Computed values

- K2H4CoS2O10 (space group P-1): r2SCAN volume 11 Å³/atom
- Fe3Ta2La (space group P4/mmm), (101)-oriented surface, film thickness 11.6 Å: r2SCAN work function 3.6 eV
- C5H5CoN5O3 (space group P-1): r2SCAN+rVV10 electron density of states mass 7.7 m_e, effective density of conduction states at 300 K 5.3e+20 per cm³, distance to the next conduction band of its spin 0.01 eV, hole mass 8.4 m_e, hole density of states mass 8.1 m_e, effective density of valence states at 300 K 5.7e+20 per cm³
- Ba6PTe2I3 (space group C2/m): r2SCAN+rVV10 states at Fermi level with spin-orbit coupling 0.39 per eV per atom